DFT results

Calculations on the aluminum tin selenide Al4SnSe7 (space group Pc) with r²SCAN+rVV10 yield a formation enthalpy of -0.92 eV/atom.
With r2SCAN, we obtain for LaMgSn2 (space group I-42m) a G-modulus of 37.4 GPa, a Young modulus of 92.1 GPa, a Poisson ratio (ν) of 0.23, a ρ_calc of 6.05 g/cm^3, a bulk modulus under hydrostatic loading of 57.4 GPa and a universal anisotropy index A^U of 0.11.
Calculations on pyrite-type RuO2 with PBEsol+DMFT yield a largest paramagnetic-state d-shell local moment at long times of 0.530 μB, a maximum short-time (τ = 0) d-shell moment of 1.679 μB and a quasiparticle mass renormalization of 1.674.
Calculations on the hafnium bismuth sulfide Hf4Bi3S (space group Pmmn) with r²SCAN+rVV10 yield a Drude plasma energy ħΩ_p of 3.00 eV, a vF,rms of 4.72 ×10⁵ m/s, a ρ·λ of 27.0 ×10⁻¹⁶ Ω m², a minimum plasma frequency of 2.06 eV, a largest principal plasma frequency of 3.46 eV and a figure of merit ρλ along the optimal transport axis of 20.9 ×10⁻¹⁶ Ω m².
With r²SCAN0, we obtain for Sr7MgZr8(BO3)16 (space group R-3) (no spin) a computed band-gap energy of 7.62 eV.
Calculations on the barium manganese oxide Ba2MnO4 (space group Pna21) with r²SCAN+U yield a θCW of -6.2 K.
With r2SCAN, we obtain for Sc2MgRh4In intermetallic (space group P4/mmm) a B0 of 152 GPa.
With rSCAN, we obtain for ordered InAs0.5Sb0.5 (space group I-42d) (remark: doubtful: it includes the strain energy of another functional's geometry) a formation enthalpy of -0.30 eV/atom.
With r²SCAN+rVV10, we obtain for As2TeSeI2 (space group Pm) an electron effective mass along b of 0.17 mₑ, an effective electron mass at 5° to the [10−1] direction of 0.29 mₑ and an effective electron mass at 6° to the [101] direction of 1.7 mₑ.
With r²SCAN+rVV10, we obtain for B18H16S2 (space group P21/c) a me* at 12° from a of 3.0 mₑ, a me* at 12° from the ab-plane normal of 7.0 mₑ and an electron effective mass along b of 12 mₑ.
Calculations on orthorhombic PtSi(011) deposited on tetragonal BaWO4(101) with r²SCAN+rVV10 (remark: this method failed a lab check: work of separation) yield a work per unit area to separate the interface into two free surfaces of 0.68 J m⁻².
Calculations on the rubidium cerium dysprosium selenide Rb3CeDy3Se8 (space group R-3m) with r²SCAN+rVV10 (remark: 4f levels left out) yield an energy above the hull (EAH) of 25 meV per atom and a ρ_calc of 5.25 g/cm^3.
Calculations on NiCuZnAl intermetallic (space group P4mm) with PET-OMat-S (machine-learned potential) yield a B0 of 131 GPa.
Calculations on the magnesium zirconium iridium boride MgZr2Ir5B2 (space group P4/mbm) with r2SCAN yield a CIELAB lightness of 78, an a* coordinate in CIELAB color space of -1, a color parameter b* of 3 and a chroma C* of 3.
With r2SCAN, we obtain for CuInCr4S8 (space group F-43m) (at 600 K) a phonon thermal conductivity of 5.7 W m⁻¹ K⁻¹, an isotopically pure κph of 5.7 W m⁻¹ K⁻¹, a lattice thermal conductivity at a grain size of 100 nm of 3.2 W m⁻¹ K⁻¹, a lattice thermal diffusivity (D_lat) of 2.6 mm²/s, a volumetric heat capacity at constant volume of 2.20 MJ/(m³ K) and an anharmonic linewidth/frequency (heat-capacity-weighted, %) of 1.9.
With r2SCAN, we obtain for ScTaFe2 intermetallic (space group P4/mmm) a net spin moment of 0.00 μB/atom.
With r²SCAN+U, we obtain for the calcium nickel fluoride CaNiF5 (space group C2/c) a max. atomic moment of 0.90 μB, a μ_0M_s of 0.00 T and an E(lowest non-FM order) − E(FM) of -37 meV per magnetic atom.
Calculations on the H_i defect in Ag3NbSe2S2 (space group Cmm2) with r²SCAN+rVV10 with HSE06 band edges yield a number of unpaired electrons in the +1 charge state of 0.00, a number of unpaired electrons in the 0 charge state of 1 and a number of unpaired electrons in the -1 charge state of 0.00.
Calculations on holes in Zr2NiAs2 (space group P63/mmc) with HSE06 with spin–orbit coupling yield a 300 K Seebeck coefficient when doped to 1e+18 carriers per cubic centimeter of -13 μV/K, a 300 K Seebeck coefficient when doped to 1e+19 carriers per cubic centimeter of -13 μV/K and a 300 K Seebeck coefficient when doped to 1e+20 carriers per cubic centimeter of -12 μV/K.
With r2SCAN, we obtain for Ba2In intermetallic (space group Pnma) (remark: the magnetic order is undecided) a net spin moment of 0.17 μB/atom.
With Kwant, on bands from HSE06 with spin-orbit coupling, we obtain for the actinium nitride AcN (space group P63mc) (remark: or more, for an indirect gap, without phonons) a zero-bias tunneling resistance of 5 log₁₀ of Ω cm².
With r2SCAN, we obtain for ScZrZn2 (space group Cmcm) a volume of 18.4 Å^3/atom.
With r2SCAN, we obtain for La6Mg5Zn intermetallic (space group Cmmm) a volume of 30.6 Å^3/atom.
Calculations on the strontium palladium germanide SrPd3Ge (space group Imma) with r2SCAN yield a CIELAB lightness of 76, an a* coordinate in CIELAB color space of 1, a color parameter b* of -1 and a chroma C* of 2.
Calculations on a (110) slab of NbRu5Al4 intermetallic (space group P4/mmm) (4.3 Å film) with HSEsol+SOC yield a workfunction of 4.73 eV.
Calculations on TiVMo6 intermetallic (space group P4/mmm) with r2SCAN yield a reflectance at a wavelength of 450 nm of 57 %, a reflectance at a wavelength of 550 nm of 60 %, a reflectance at a wavelength of 633 nm of 61 % and a reflectance at a wavelength of 650 nm of 61 %.
With r2SCAN, we obtain for the (010) surface of GaO (space group Imm2) (ending in Ga over 2 O) an occupied surface-state energy relative to the VBM of 0.67 eV and an isotropic surface stress f (tensile positive) of -1.1 N/m.
Calculations on the thallium indium chloride Tl3InCl6 (space group P42/m) with r²SCAN+rVV10 yield a mean Bader basin volume V_Bader of Tl of 29.4 Å3, a mean Bader basin volume V_Bader of In of 13.4 Å3 and a mean Bader basin volume V_Bader of Cl of 28.6 Å3.
With r2SCAN, we obtain for Sc2Pd5Al (space group Pbam) an unscreened Drude ħω_p of 2.70 eV, a lowest bare plasma energy over all polarisations of 2.53 eV, a lowest plasmon energy of 9.95 eV, a total solar absorptance of an opaque surface of 45 %, a visible light transmittance of a 10 nm film of 19 % and a hyperbolic spectral bandwidth Δ(ħω) of 0.00 eV.
With r2SCAN, we obtain for the barium lanthanum scandium oxide BaLa2Sc2O7 (space group P42/mnm) (at 300 K) a median MFP of heat-carrying phonons of 42 nm, a κ-weighted median phonon speed of 2.8 km/s and a median phonon lifetime (heat-carrying modes) of 15 ps.
Calculations on a nearest-neighbor Cl_C–Si_C pair in 4H-SiC (space group P63mc) with HSE06 yield a (0/-1) CTL above the VBM of 2.80 eV and a (0/-1) CTL below the CBM of 0.34 eV.
Calculations on RbIn(SeO4)2 (space group R-3) with r²SCAN shifted to the HSE06 gap yield a refractive index in the long-wavelength limit of 1.68, an ε∞ of 2.83, an index of refraction at 589 nm of 1.70, a Δn (long-wavelength limit) of 0.006, a birefringence at 589 nm of 0.007 and a Vd of 48.